Computed values

1. Bi6 Ga1 O12 [R-3]: DFT (r2SCAN) total spin moment 1.73 μB/formula unit
2. Fe1 Na2 O6 Os1 [P21/c]: r²SCAN+U total magnetic moment per formula unit 4.0 Bohr magnetons
3. Mn2 S1 Te1 [Pmc21]: AM05 (remark: another spin order may be lower) net moment per formula unit 9.73 μB
4. Ta3WRu [Cmcm]: DFT (r2SCAN) net moment per formula unit 0.00 μB
5. dolomite CaMg(CO3)2: r²SCAN+rVV10 magnetic moment 0.00 μB/formula unit
6. O32 V25 [P1]: r²SCAN+U magnetic moment per formula unit 0.00 μB
7. Ca1 Cl3 K1 [Pm-3m]: r²SCAN+rVV10 magnetic moment 0.00 μB/formula unit
8. Ga1 O4 V1 [P3121]: DFT (r2SCAN) net moment 0.00 μB/formula unit
9. Ga7 Pt3 [Im-3m]: DFT (r2SCAN) magnetic moment 0.00 μB/formula unit
10. RuIr2Zn9 [I4/mmm]: DFT (r2SCAN) total magnetic moment per formula unit 0.00 Bohr magnetons
11. Cs2 F6 Ti1 [Fm-3m]: r²SCAN+U net magnetic moment 0.00 μB per formula unit
12. Ba1 Li4 Mg2 [I4/mmm]: r²SCAN+rVV10 (remark: the magnetic order is undecided) net moment per formula unit 0.52 μB
13. Cs2 Mn1 Se2 [Ibam]: r²SCAN+rVV10 magnetic moment 0.00 μB per formula unit
14. FePd2Pt [Fmmm]: DFT (LDA) (remark: another spin order may be lower) total spin moment 3.85 μB per formula unit
15. Co1 Cr1 F6 [R-3]: DFT (PBEsol) (remark: not the ground state) total magnetic moment 5.75 μB/formula unit
16. Ba5W2O11 [C2/m]: r²SCAN+rVV10 total spin moment per formula unit 0.00 μB
17. cubic LaScO3: DFT (PBE) total spin moment 0.00 μB per formula unit
18. Pd1 Sc4 [I4/mmm]: r²SCAN+rVV10 net magnetic moment 0.00 μB per formula unit
19. Ba1 Gd2 O4 [Pnma]: DFT (r2SCAN) total magnetic moment 0.00 μB/formula unit
20. Nb2 Pb1 Se1 Ta2 [Pmma]: DFT (r2SCAN) total magnetic moment per formula unit 0.00 μB
21. Ba2 Hf1 O6 Th1 [I4/m]: DFT (r2SCAN) magnetic moment per formula unit 0.00 μB
22. Ag4 Bi2 O5 [Pnna]: r²SCAN+rVV10 magnetic moment 0.00 μB per formula unit
23. La2 Mn1 O6 Ti1 [Fm-3m]: DFT (PBEsol) (remark: other calculations of this phase find no net moment) magnetic moment per formula unit 1.01 μB
24. Ba3 O6 Sc1 V1 [C2/c]: DFT (r2SCAN) (remark: another spin order may be lower) total spin moment 2.00 μB/formula unit
25. Re1 Te4 W1 [P-6m2]: DFT (LDA) net moment 0.00 μB/formula unit
26. SrMoF6 [C2/m]: hybrid DFT (HSE06) (remark: other calculations of this phase find no net moment) net magnetic moment 2.0 μB per formula unit
27. B4 Nd1 Os4 [P42/n]: r²SCAN+rVV10 (remark: 4f moments left out) magnetic moment 0.00 μB/formula unit
28. Br4 Cs2 Mg1 [I4/mmm]: HSEsol total magnetic moment 0.00 μB per formula unit
29. Ag1 Fe2 O8 Rh3 [R3m]: PBE+U total spin moment 0.00 μB per formula unit
30. Co4 Cu1 Ni1 [P3m1]: DFT (r2SCAN) (remark: another spin order may be lower) net moment 7.83 μB/formula unit
31. Co1 Ni2 Pt3 [C2/m]: DFT (PBEsol) (remark: another spin order may be lower) net moment 4.1 μB/formula unit
32. tetragonal PbTeO3: r²SCAN+rVV10 total magnetic moment 0.00 μB per formula unit